Compound	Space group	Functional	Isochoric heat capacity CV at T = 50 K [J/(mol K)]	Isochoric heat capacity CV at T = 100 K [J/(mol K)]	Isochoric heat capacity CV at T = 200 K [J/(mol K)]	Isochoric heat capacity CV at T = 298 K [J/(mol K)]	Isochoric heat capacity CV at T = 600 K [J/(mol K)]	Isochoric heat capacity CV at T = 1000 K [J/(mol K)]
orthorhombic RhGaCa2O5	Cmc21	r2SCAN meta-GGA	18.9	65.7	138.6	174.6	209.7	218.7
monoclinic W2CuTmO8	P2/c	r2SCAN meta-GGA	49	107	184	227	275	290
Y2MnSe4	Fd-3m	r²SCAN+rVV10	62.3	123.2	158.9	167.3	172.9	173.6
tetragonal MnRb2F5	P4/mmm	r²SCAN+U	64.0	111.2	156.8	176.0	192.8	196.8
Bi4Ru2O11	P-1	r2SCAN meta-GGA	78	168	287	345	401	415
tetragonal Al2SeS2	I41md	r²SCAN+rVV10	26.5	54.0	90.0	106.0	119.5	123.0
Ag2ZnGeS4	Pmn21	r2SCAN meta-GGA	65.6	115.2	165.6	182.4	195.2	197.6
ScAlCO	P63mc	r2SCAN meta-GGA	3.2	19.2	51.6	70.4	90.4	96.4